PtP2S6 (C2), at 300 K by r2SCAN+rVV10 -> lattice thermal conductivity within one 100 nm grain (a) 6.9 W/(m K), lattice thermal conductivity within one 100 nm grain (b) 6.8 W/(m K), lattice thermal conductivity within one 100 nm grain (c) 1.6 W/(m K)
Hg2GeO4 (Fddd), at 300 K by r2SCAN+rVV10 -> lattice thermal conductivity within one 100 nm grain (a) 1.9 W/(m K), lattice thermal conductivity within one 100 nm grain (b) 1.1 W/(m K), lattice thermal conductivity within one 100 nm grain (c) 3.9 W/(m K)
monoclinic calcium yttrium silver selenide CaYAgSe3 (P2_1/m), at T = 300 K by DFT (r2SCAN) -> lattice thermal conductivity within one 100 nm grain (a) 0.84 W/(m K), lattice thermal conductivity within one 100 nm grain (b) 1.3 W/(m K), lattice thermal conductivity within one 100 nm grain (c) 0.69 W/(m K)
trigonal NiAs2O6 (P-31m), at T = 600 K by r2SCAN+U -> lattice thermal conductivity within one 100 nm grain (a) 8.6 W/(m K), lattice thermal conductivity within one 100 nm grain (b) 8.6 W/(m K), lattice thermal conductivity within one 100 nm grain (c) 4.7 W/(m K)
CaCu(AsO4)(OH) (P212121), at 600 K by DFT (r2SCAN) -> lattice thermal conductivity within one 100 nm grain (a) 1.9 W/(m K), lattice thermal conductivity within one 100 nm grain (b) 1.7 W/(m K), lattice thermal conductivity within one 100 nm grain (c) 1.2 W/(m K)
orthorhombic barium thulium zinc oxide BaTm2ZnO5 (Pnma), at T = 300 K by DFT (r2SCAN) -> lattice thermal conductivity within one 100 nm grain (a) 2.8 W/(m K), lattice thermal conductivity within one 100 nm grain (b) 3.8 W/(m K), lattice thermal conductivity within one 100 nm grain (c) 2.7 W/(m K)
Sr2FeAlO6 (P4/mmm), at 600 K by r2SCAN+U (remark: metallic, and in good metals electrons carry most of the heat; the lattice part leaves out scattering by electrons, so may be too high) -> lattice thermal conductivity within one 100 nm grain (a) 3.6 W/(m K), lattice thermal conductivity within one 100 nm grain (b) 3.6 W/(m K), lattice thermal conductivity within one 100 nm grain (c) 2.7 W/(m K)
double perovskite Sr2InTaO6, at T = 300 K by DFT (r2SCAN) -> lattice thermal conductivity within one 100 nm grain (a) 3.0 W/(m K), lattice thermal conductivity within one 100 nm grain (b) 3.0 W/(m K), lattice thermal conductivity within one 100 nm grain (c) 3.1 W/(m K)
monoclinic NiPS3 (C2/m), at T = 300 K by r2SCAN+rVV10 -> lattice thermal conductivity within one 100 nm grain (a) 7.9 W/(m K), lattice thermal conductivity within one 100 nm grain (b) 7.5 W/(m K), lattice thermal conductivity within one 100 nm grain (c) 1.6 W/(m K)
orthorhombic barium lanthanum aluminum sulfide Ba2LaAlS5 (Cmc2_1), at T = 300 K by r2SCAN+rVV10 -> lattice thermal conductivity within one 100 nm grain (a) 2.9 W/(m K), lattice thermal conductivity within one 100 nm grain (b) 0.78 W/(m K), lattice thermal conductivity within one 100 nm grain (c) 1.2 W/(m K)
trigonal barium strontium vanadium nitride BaSrV4N8 (P-31m), at T = 300 K by DFT (r2SCAN) -> lattice thermal conductivity within one 100 nm grain (a) 5.0 W/(m K), lattice thermal conductivity within one 100 nm grain (b) 5.0 W/(m K), lattice thermal conductivity within one 100 nm grain (c) 1.6 W/(m K)
monoclinic hafnium tin selenide HfSnSe4 (C2/m), at T = 300 K by r2SCAN+rVV10 -> lattice thermal conductivity within one 100 nm grain (a) 0.58 W/(m K), lattice thermal conductivity within one 100 nm grain (b) 3.2 W/(m K), lattice thermal conductivity within one 100 nm grain (c) 1.8 W/(m K)